{"formula": "interface of gallium nitride with In0.25Al0.625Ga0.125N, coherently strained to (0001)-oriented GaN", "xc": "HSE06 + SOC", "computed band gap Eg of GaN [eV]": 3.223, "computed band gap Eg of In0.25Al0.625Ga0.125N [eV]": 3.343}
{"formula": "In0.25Al0.75N/Al0.3125Ga0.6875N on In0.0625Ga0.9375N(0001)", "xc": "HSE06 + SOC", "computed band gap Eg of In0.25Al0.75N [eV]": 3.567, "computed band gap Eg of Al0.3125Ga0.6875N [eV]": 3.680}